Computed values

* La3CuAg in Cmcm: r2SCAN hydrostatic bulk modulus 41.3 GPa
* La4Rh7P6 in Im-3m: r2SCAN hydrostatic bulk modulus 127 GPa
* rhombohedral AgO3Ta in R3c, rhombohedral: r2SCAN hydrostatic bulk modulus 185 GPa
* Tl2PbMo2O8 in R-3m: r2SCAN hydrostatic bulk modulus 41.3 GPa